r²SCAN gives K<sub>2</sub>Ru(OH)<sub>6</sub> (space group #2) a VB1–VB2 splitting in the spin channel of the VBM of 0.67 eV.
r2SCAN+U+rVV10 gives Fe<sub>2</sub>VBr<sub>8</sub> (space group #12) a VB1–VB2 splitting in the spin channel of the VBM of 0.21 eV.
r²SCAN predicts that PaFeH<sub>6</sub> (space group #166) has a VB1–VB2 splitting in the spin channel of the VBM of 1.34 eV.
r2SCAN+U+rVV10 gives KSr<sub>2</sub>MnBr<sub>8</sub> (space group #10) a VB1–VB2 splitting in the spin channel of the VBM of 0.00 eV.
r2SCAN+U+rVV10 predicts that InVI<sub>2</sub>F (space group #123) has a VB1–VB2 splitting in the spin channel of the VBM of 0.18 eV.
r²SCAN gives InIr<sub>2</sub>O<sub>6</sub> (space group #11) a VB1–VB2 splitting in the spin channel of the VBM of 0.00 eV.
r2SCAN+rVV10 predicts that BaReCl<sub>6</sub> (space group #148) has a VB1–VB2 splitting in the spin channel of the VBM of 0.05 eV.
r2SCAN+U predicts that hematophanite (Pb<sub>4</sub>Fe<sub>3</sub>O<sub>8</sub>Cl) has a VB1–VB2 splitting in the spin channel of the VBM of 0.00 eV.
r²SCAN predicts that copper germanate (CuGeO<sub>3</sub>) (space group #55) has a VB1–VB2 splitting in the spin channel of the VBM of 0.00 eV.
r²SCAN gives Sc<sub>2</sub>InPuO<sub>8</sub> (space group #65) a VB1–VB2 splitting in the spin channel of the VBM of 0.02 eV.
r2SCAN+U gives HgV<sub>4</sub>Cl<sub>8</sub> (space group #12) a VB1–VB2 splitting in the spin channel of the VBM of 0.30 eV.
r²SCAN gives AgPd<sub>2</sub>F<sub>6</sub> (space group #136) a VB1–VB2 splitting in the spin channel of the VBM of 0.00 eV.